First-principles data

Q: What does HSE06 hybrid DFT give for Cd 3d5/2 core-level photoemission in cubic ordered Hg0.25Cd0.75Te (space group P-43m)?
A: The binding energy from the valence band top is 402.22 eV.

Task: estimate the r2SCAN meta-GGA result for PdSnAs2 (space group C2/m).
Answer: nearest neighbours (As–As) 2.46 Å, nearest neighbours (Pd–As) 2.49 Å and nearest neighbours (Pd–Sn) 2.77 Å

Q: What does r2SCAN meta-GGA give for Hf (space group P6/mmm)?
A: The bulk modulus is 112 GPa.
When Hf (P63/mmc) is measured, the bulk modulus is 108.5 GPa (Voigt-Reuss-Hill average from elastic constants).

Task: estimate the r2SCAN meta-GGA result for trigonal AgGa4Al7 (space group P-3m1).
Answer: interband ε2 (0.5 eV) 278, interband ε2 (0.75 eV) 139, interband ε2 (1 eV) 83, interband ε2 (1.25 eV) 58, interband ε2 (1.5 eV) 40 and interband ε2 (2 eV) 20

Q: What does r2SCAN meta-GGA give for monoclinic K2Na2BeP2 (space group C2/m)?
A: The energy of formation is -0.53 eV per atom.

Q: What does r2SCAN meta-GGA give for tetragonal CuAuSb (space group P4/nmm)?
A: The bulk modulus is 103 GPa.

Q: What does r2SCAN meta-GGA give for TlCd2PaO6 (space group R3)?
A: The electron density of states mass is 0.54 m_e, the effective density of conduction states at 300 K is 9.8e+18 per cm³, the distance to the next conduction band is 1.26 eV, the hole mass is 1.4 m_e, the hole density of states mass is 4.0 m_e and the effective density of valence states at 300 K is 2e+20 per cm³.

Task: estimate the r2SCAN meta-GGA result for monoclinic ordered LaTe0.75S1.25 (space group P2).
Answer: mean distance from Te to its nearest neighbour 2.831 Å